Computed values

Within r²SCAN, Li3DyEr2S6 (C2/m) is found to have an electron DOS effective mass of 1.2 m0, an electron effective density of states (Nc) at room temperature of 3.2e+19 per cm³, a spacing of the two lowest CBs of 0.64 eV, a mh of 0.95 m0, a density of states effective mass of holes of 2.8 m0 and an effective density of states in the valence band at room temperature of 1.2e+20 per cm³. Within r²SCAN+rVV10, rhombohedral Cu₂SnCl₆ (R-3) is found to have an electron mass m* in the basal (ab) plane of 0.41 m0 and a c-axis electron effective mass of 0.97 m0. Within r²SCAN, orthorhombic Ni₂Pt₅Zn (Pbam) is found to have a calculated band gap with SOC of 0.00 eV. Within r²SCAN, orthorhombic Y₆Ir₂In (Immm) is found to have a maximum ρλ over the transport axes of 47.1 ×10⁻¹⁶ Ω m². Within PBEsol, Cd incorporated on the Ti sublattice in monoclinic Ti₂Pd₃ (C2/m) (1 out of 12) is found to have an a of 4.654 Å, a lattice constant b of 14.19 Å, a c of 4.593 Å, an average distance from the impurity site to the 12 nearest atoms of 2.875 Å and a relative change in mean atomic volume of 0.654 %. Within rigid-ion Morse (force field), Si3Ge5O16 (P1) (at 1.5 GPa) is found to have a cell volume per atom of 13 Å³/atom. tetragonal ZrTaN (P4/nmm) was studied in r²SCAN, where its temperature coefficient of resistance (TCR) at room temperature equals 0.41 % per K, its volume resistivity at 77 K equals 2.4 μΩ cm, its resistivity of a 8 nm nanowire along the most favorable of the three axes at room temperature equals 32 μΩ cm, its current-weighted electron mean free path at room temperature equals 6.5 nm, its τ_Drude (300 K) equals 8.4 fs and its electronic heat conductivity λe at room temperature by the Wiedemann–Franz–Lorenz law equals 35 W/(m K). Within HSE06, an O interstitial in triclinic NdMoO₄Br (P-1) (remark: further charges may be stable; 4f levels left out) is found to have a trap level Et − Ev (2-/0) of 1.62 eV and a trap depth Ec − Et (2-/0) of 1.44 eV. Within r²SCAN+rVV10, tetragonal TiPt₅P (P4/mmm) is found to have an enthalpy of formation of -0.7 eV atom⁻¹. Within r²SCAN+rVV10, orthorhombic Sr₃GeS₄ (Pmmm) is found to have a splitting of the top two valence bands of 0.84 eV. Within r²SCAN, monoclinic RbH₅ (C2/m) is found to have an avg. Bader vol. (Rb) of 27.8 Å^3 and an avg. Bader vol. (H) of 9.8 Å^3. CdI2-type HfTe₂ was studied in r²SCAN+D3(BJ), where its bulk elastic modulus equals 26 GPa. Within HSE06, hexagonal Ca₄ZnAl₂Si₃Te₂ (P6₃/mmc) is found to have a total magnetic moment per atom of 0.0 Bohr magnetons per atom. Within r²SCAN, Y5Ga6 (Cmmm) is found to have an enthalpy of formation of -0.8 eV atom⁻¹. Within r²SCAN+U+rVV10 shifted to the HSE06 gap, trigonal Rb₃LiMn₂Cl₈ (P-3m1) is found to have a direct-transition absorption onset at α = 1 × 10⁴ cm⁻¹ of 5.62 eV, a calculated onset energy in excess of the band gap Eg of 0.26 eV, a direct-transition absorption onset at α = 10 × 10⁴ cm⁻¹ of 6.55 eV, a direct optical absorption coefficient α at λ = 589 nm of 0.00 per μm and a photovoltaic efficiency limit of a 0.5 μm film from direct optical transitions of 0.0 %. Within r²SCAN+U+rVV10, monoclinic C₄H₆CoO₆ (P2₁/c) is found to have a bulk elastic modulus of 14 GPa. Within r²SCAN+U, tetragonal Ac₂FeCrO₆ (P4/mmm) is found to have a formation energy relative to the convex hull of 13 meV per atom, a D_calc of 8.79 g cm⁻³ and a ΔEf with SOC of -3.005 eV atom⁻¹. Within PBEsol, rock-salt ScS (Fm-3m) is found to have a total magnetic moment per atom of 0.0 Bohr magnetons per atom. Within r²SCAN, Mg5Zn2Ga5 (C2/m) is found to have a ⟨q_Bader⟩(Mg) of 1.53 e, a ⟨q_Bader⟩(Zn) of -0.74 e and a ⟨q_Bader⟩(Ga) of -1.24 e. Within r²SCAN with spin–orbit coupling, monoclinic MgZn₂O₃ (Cc) is found to have a VB spin splitting of 0.00 meV and a conduction-band spin splitting of 0.00 meV. Within r²SCAN shifted to the HSE06 gap, Y2HfS5 (Pnma) is found to have a calculated onset energy in excess of the band gap Eg of 0.52 eV, a direct-transition absorption onset at α = 10 × 10⁴ cm⁻¹ of 3.29 eV, a direct optical absorption coefficient α at λ = 589 nm of 0.11 per μm and a photovoltaic efficiency limit of a 0.5 μm film from direct optical transitions of 10.7 %. Within r²SCAN, tetragonal ZrGa₂Ge (I4/mmm) is found to have an elastic tensor component C11 of 180 GPa, an elastic tensor component C12 of 100 GPa, an elastic tensor component C13 of 64.8 GPa, an elastic tensor component C33 of 130 GPa, an elastic tensor component C44 of 20.8 GPa and an elastic tensor component C66 of 89.4 GPa. Within PBEsol+SOC, rhombohedral LaAlH₆ (R-3m) (remark: doubtful: the gap is so narrow that the bands may be crossed or inverted) is found to have a calculated band-gap energy of 0.1 eV. Within r²SCAN, tetragonal MgNiCu₄Zn₂ (P4/mmm) is found to have a width of the hyperbolic frequency range of 0.00 eV and an average interband contribution to Im(ε) in the 800–2500 nm range of 23.